First-principles data

W2AmRbO8 (C2/c) by r2SCAN shifted to the HSE06 gap → onset of direct absorption at 1 per μm 3.50 eV, calculated onset above band gap 0.04 eV, onset of direct absorption at 10 per μm 5.28 eV, direct absorption at 589 nm 0.00 per μm, efficiency of an ideal solar cell 0.5 μm thick by direct absorption 0.7 %
C24H26Br2Si2 (P-1) by r2SCAN+rVV10 shifted to the HSE06 gap → onset of direct absorption at 1 per μm 2.95 eV, calculated onset above band gap 0.02 eV, onset of direct absorption at 10 per μm 2.97 eV, direct absorption at 589 nm 0.00 per μm, efficiency of an ideal solar cell 0.5 μm thick by direct absorption 3.3 %